DFT results

Crystal & Space group & Theory & Remark & Result \\
\hline
CdSc$_{2}$O$_{4}$ & #227 & PW91 & - & unit cell volume 739.8 Å³; number of formula units Z 8 \\
InAl3O6 & R3 & DFT-PBE & - & unit cell volume (hexagonal axes) 292.2 Å³; number of atoms in the cell 30; volume per atom 9.740 Å³ \\
Cs$_{2}$RbPbF$_{6}$ & #166 & DFT-r2SCAN & - & unit cell volume (hexagonal axes) 1466 Å³; number of formula units Z 6 \\
Au$_{2}$AgInSb & #156 & MACE-MPA-0 (machine-learned potential) & doubtful: it relaxed to a cell whose proportions differ from the given one's by over 8% & unit cell volume 116.0 Å³; number of formula units Z 1 \\
InBSb$_{2}$ & #8 & DFT-PBE & - & unit cell volume (8 atoms) 179.9 Å³; volume per atom 22.48 Å³ \\
germanium monosulfide & #11 & r2SCAN+D4 & - & unit cell volume 171.6 Å³; number of atoms in the cell 8 \\
CuCo$_{2}$AlO$_{4}$ & #12 & TPSS & - & unit cell volume (16 atoms) 162.0 Å³; volume per atom 10.12 Å³ \\
VTaCSe$_{2}$ & #156 & rev-vdW-DF2 & - & unit cell volume (5 atoms) 80.54 Å³ \\